DFT results

Q: What does r²SCAN give for CuO₆V₂ in P1̄?
A: The effective electron mass along a direction 43° from [010] is 3.1 mₑ, the conduction-band effective mass 47° off the ac-plane normal is 6.0 mₑ and the electron m* at 43° relative to the a axis is 28 mₑ.

Q: What does r²SCAN give for ZnTiO3 in Cmc21?
A: The electron effective mass along a is 1.3 mₑ, the electron m* (∥ b) is 9.6 mₑ and the electron effective mass along the c axis is 12 mₑ.

Q: What does r²SCAN give for PbMgCr2O8 in P-3m1?
A: The effective mass of conduction electrons within the a–b plane is 1.4 mₑ and the electron effective mass along the c axis is 8.6 mₑ.

Task: estimate the r²SCAN result for Cs4NaHf3H2F19 in P21/m.
Answer: electron m* (∥ b) 4.6 mₑ, electron m* at 4° relative to the a axis 4.7 mₑ and me* at 4° from the ab-plane normal 6.1 mₑ